{"formula": "BaInGe", "sg": "P3m1", "xc": "r2SCAN meta-GGA", "minimum indium–germanium bond distance d_min [Å]": 2.72, "minimum barium–germanium bond distance d_min [Å]": 3.45}
{"formula": "Pmmn Ag3Sn(100) on R3m InSe(0001)", "xc": "r2SCAN+rVV10 with HSE06 band edges", "remark": "this method failed a lab check: a barrier's change between two metals on one substrate", "ΦBn [eV]": -0.15, "ΦBp [eV]": 1.27}
{"formula": "monoclinic Ta2V3C4 (tantalum vanadium carbide)", "sg": "C2/m", "xc": "r2SCAN meta-GGA", "remark": "metallic, and in good metals electrons carry most of the heat", "Pugh ratio (K/G)": 1.60, "longitudinal elastic wave velocity (vl) [km s⁻¹]": 7.06, "transverse elastic wave velocity vt [km s⁻¹]": 4.13, "average sound speed v_avg [km s⁻¹]": 4.58, "Debye temperature θD [K]": 619, "amorphous limit of the lattice thermal conductivity [W/m-K]": 1.8}
{"formula": "ScAgGa", "sg": "P-6m2", "case": "+0.75% uniaxial strain along [1-100]", "xc": "r2SCAN meta-GGA", "lowest zone-center optical phonon frequency (negative if imaginary) [cm^-1]": 95.41}
{"formula": "trigonal Mo2Pt2Se7Te", "sg": "P3m1", "xc": "rev-vdW-DF2", "ρ [g cm⁻³]": 8.001, "mean NN distance [Å]": 2.564, "unit-cell edge length a [Å]": 3.594, "c-axis lattice parameter [Å]": 23.42, "average distance from the Mo site to its 6 nearest neighbors [Å]": 2.595}
{"formula": "rhombohedral In2BAlAs4", "sg": "R3m", "xc": "DFT (PBEsol)", "lowest zone-center optical phonon frequency (negative if imaginary) [cm^-1]": 37.08}
{"formula": "Lu2CuO4", "sg": "I4/mmm", "xc": "r2SCAN meta-GGA", "remark": "has imaginary modes", "wavenumber of the most imaginary phonon mode [cm^-1]": -230, "highest lattice vibrational frequency [cm^-1]": 696, "frequency of the uppermost LO branch as q → 0 [cm^-1]": 696}
{"formula": "tetragonal BaZn2SiSn", "sg": "I4mm", "xc": "r2SCAN meta-GGA", "N(E) within ~0.2 eV of EF [states/eV per atom]": 0.206, "directionally averaged bare plasma frequency [eV]": 3.648, "ωp (basal plane) [eV]": 3.997, "c-axis Drude plasma frequency [eV]": 2.822, "orientationally averaged ρλ figure of merit [10⁻¹⁶ Ω m²]": 30.12, "basal-plane ρλ [10⁻¹⁶ Ω m²]": 26.23}